Calculated properties

Formula & Symmetry & Method & Remark & Result \\
\hline
Ba2SH2 & P-3m1 & PET-OMAD-S (machine-learned potential) & - & cell volume V (Z = 1) 124.5 Å³ \\
La4CuAu2Ge & Pmm2 & r2SCAN & - & cell volume V 217.2 Å³; number of atoms in the cell 8; volume per atom 27.15 Å³ \\
Au2Ca2Pb & P4/mbm & PET-OMAD-S (machine-learned potential) & - & cell volume V 241.3 Å³; number of atoms in the cell 10; volume per atom 24.13 Å³ \\
AsMnNa & P4/nmm & PBE & not the ground state & cell volume V 110.9 Å³; number of formula units Z 2 \\
Cr6V7 & R-3m & r2SCAN & - & cell volume V (hexagonal axes, 39 atoms) 493.4 Å³; volume per atom 12.65 Å³ \\
H6LuNi2 & Fm-3m & r2SCAN & - & cell volume V 287.3 Å³; number of formula units Z 4 \\
BeN2Pb & I-42d & HSE06 & - & cell volume V (16 atoms) 187.1 Å³ \\
Be2Ge2P3Sb & C2 & r2SCAN & - & cell volume V (16 atoms) 307.6 Å³; volume per atom 19.22 Å³ \\